Q: What does r2SCAN+rVV10 give for C₁₂H₁₂Cu₃N₈ (P1̄, #2)?
A: The energy above the hull (EAH) is 207 meV atom⁻¹, the cohesion energy is 4.87 eV atom⁻¹ and the ρ is 2.25 g/cm³.

Task: estimate the r²SCAN result for the nickel gallium germanide Ni₆GaGe (P4/mmm, #123).
Answer: elastic shear modulus 101 GPa, E 260 GPa, Poisson's coefficient ν 0.29, ρ 9.28 g/cm³, K 209 GPa and A_U 0.37

Q: What does r2SCAN+rVV10 give for NaCmSe₂ (R3̄m, #166)?
A: The E_form is -1.88 eV atom⁻¹.

Task: estimate the r2SCAN+rVV10 shifted to the HSE06 gap result for SrSb₂Te₄ (Cmcm, #63).
Answer: theoretical absorption onset relative to the band gap 0.14 eV, direct absorption onset at α = 10 μm⁻¹ 1.08 eV, direct absorption coefficient at 589 nm 63 per μm and photovoltaic efficiency limit of a 0.5 μm film from direct optical transitions 14.0 %

Task: estimate the r2SCAN+D3 result for orthorhombic GeS (Pnma).
Answer: magnetic moment 0.00 Bohr magnetons per atom

Task: estimate the r²SCAN result for the La-Mg-Ni compound La₂MgNi₂ (P4/mbm, #127).
Answer: average Bader volume per La atom 24.2 Å^3, average Bader volume per Mg atom 15.2 Å^3 and average Bader volume per Ni atom 24.8 Å^3

Q: What does r²SCAN give for Lu₂Cu(SO₄)₂(TeO₃)₂ (P1̄, #2) (at 300 K)?
A: The median heat-carrier speed in the most thermally conductive direction is 2.0 km/s and the κ-weighted median phonon lifetime for transport along the most conductive direction is 9.3 ps.

Q: What does r2SCAN+rVV10 give for C₁₄H₁₃N₃O₇ (P1̄, #2)?
A: The E(VB) − E(VB−1) is 0.02 eV.

Q: What does PBEsol give for θ-TaN (P6̄m2, #187)?
A: The C33 is 861.8 GPa, the C44 is 256.7 GPa, the highest Γ-point phonon frequency of the simulation cell is 590.9 cm⁻¹, the ν_VRH is 0.214, the polycrystalline P-wave velocity is 6.825 km/s and the transverse elastic wave velocity in the polycrystal is 4.116 km/s.

Task: estimate the r²SCAN result for P at the S position (site 1 of 5) in Cs₂Ba₃Cu₂Sb₂S₁₀ (P1̄, #2) (1 in 20).
Answer: total magnetic moment per cell 1 μ_B and largest single-site spin moment (m_max) 0.208 μ_B

Q: What does r2SCAN+rVV10 give for C₇H₄FO₅PZn₂ (P2₁/c, #14)?
A: The m_e* is 11.00 m₀.

Q: What does rVV10 give for NbMo₃Se₂Te₆ (P3m1, #156)?
A: The B_0 is 41 GPa.

Task: estimate the r2SCAN+rVV10 result for the cesium dysprosium zinc selenide CsDyZnSe₃ (Cmcm, #63) (at 300 K).
Answer: median heat-carrier speed in the most thermally conductive direction 1.3 km/s and κ-weighted median phonon lifetime for transport along the most conductive direction 10 ps

Task: estimate the AM05 result for InGa₃PSb₃ (Pmm2, #25).
Answer: E_form -0.12 eV atom⁻¹

Q: What does LDA give for a (100) film of manganese aluminum silicide Mn₂AlSi (about 8 Å thick (on the ordered crystal's own axes))?
A: The theoretical band gap E_g is 0.00 eV.

Q: What does r2SCAN with HSE06 band edges give for Ni at the Ca position in calcium bismuth oxide CaBi₂O₄ (C2/c, #15) (site 8f at 0.21 0.21 0.34)?
A: The ε(+2/+1) − E_v is 0.52 eV, the E_c − ε(+2/+1) is 3.15 eV, the ε(+1/0) − E_v is 1.31 eV and the E_c − ε(+1/0) is 2.36 eV.

Q: What does r2SCAN+D3(BJ) give for TaWS3Te (P3m1) (+3% uniaxial strain along [1-100])?
A: The lowest q = 0 optical phonon frequency ν_opt (minus sign if imaginary) is 22.15 cm⁻¹.

Q: What does r2SCAN shifted to the HSE06 gap give for CsNaNbOF₅ (Pbcn, #60)?
A: The real part of the refractive index for E ∥ a at 589 nm is 1.53, the RI at 589 nm (along b) is 1.54 and the refractive index at 589 nm for light polarized along c is 1.62.

Task: estimate the HSE06 + SOC result for electrons in CaTi4(PO4)6 (R-3) (remark: The electrons are so heavy that they may hop rather than move in bands, which the calculation assumes).
Answer: maximum S²σ/τ at 300 K 3.4 ×10¹⁰ W/(m K² s), maximum S²σ/τ at 600 K 3.4 ×10¹⁰ W/(m K² s) and maximum S²σ/τ at 900 K 3.4 ×10¹⁰ W/(m K² s)

Q: What does r2SCAN+rVV10 give for a (331) slab of Hf-Os-Ir compound Hf₂OsIr (Fm3̄m, #225)?
A: The specific surface energy is 2.39 J m⁻².

Task: estimate the DD-RSH-CAM result for Co at the Cu position in chalcopyrite CuGaS₂.
Answer: ε(+1/0) − E_v 2.56 eV and E_c − ε(+1/0) 0.21 eV

Q: What does LDA give for In₃AlSb₃As (Cm, #8) (-1% uniaxial strain along [100])?
A: The strain energy per atom is 0.674 meV atom⁻¹ and the uniaxial stress σ (positive in tension) is -0.682 GPa.

Q: What does r2SCAN + SOC give for the Mn-Ni-Sn compound Mn₂Ni₉Sn (P4/mmm, #123)?
A: The magnetic polarization J (spin only) is 1.00 T.

Q: What does r2SCAN+U shifted to the HSE06 gap give for the sodium copper cobalt fluoride NaCuCoF₅ (P1̄, #2)?
A: The refractive index extrapolated to infinite wavelength is 1.48, the clamped-ion dielectric permittivity ε(∞) is 2.20, the real refractive index (589 nm) is 1.50, the Δn (long-wavelength limit) is 0.055, the 589 nm birefringence is 0.063 and the Abbe number (ν_d) is 41.

Task: estimate the MACE-MPA-0 (machine-learned potential) result for the barium strontium silicide BaSrSi₄ (F4̄3m, #216).
Answer: cell volume per atom 23.3 Å³ per atom

Q: What does r²SCAN give for TaCrAl (Imma)?
A: The E_form is -0.18 eV atom⁻¹.

Q: What does SOGGA give for the Zr-Ti-Zn compound ZrTiZn₁₀ (C2/m, #12)?
A: The cell volume per atom is 14.6 Å³ per atom.

Q: What does r²SCAN give for the scandium gallium germanide Sc₂GaGe₂ (Immm, #71)?
A: The reflectivity for light of wavelength 450 nm is 52 %, the reflectivity for light of wavelength 550 nm is 52 %, the reflectivity for light of wavelength 633 nm is 56 % and the reflectivity for light of wavelength 650 nm is 55 %.

Q: What does r2SCAN shifted to the HSE06 gap give for InAlMoO6 (P42nm)?
A: The ordinary refractive index at 589 nm is 2.48 and the refractive index at 589 nm for light polarized along c is 2.45.

Task: estimate the r²SCAN result for CrFeRuGa (Imm2).
Answer: cohesion energy 4.37 eV atom⁻¹ and ρ 8.67 g/cm³

Q: What does r²SCAN give for CaHfGeO₅ (C2/c, #15)?
A: The Frohlich constant for electrons is 2.61, the stabilisation energy of the electron polaron is 151 meV, the electron polaron mass is 0.76 m₀, the α_h is 4.77, the h⁺ polaron binding energy is 302 meV and the mean LO phonon frequency ω_LO is 56 meV.

Task: estimate the r²SCAN result for the lithium magnesium zinc arsenide Li₂MgZnAs₂ (P4̄m2, #115).
Answer: hole eff. mass (ab plane) 0.48 m₀ and effective mass of holes in the c direction 0.50 m₀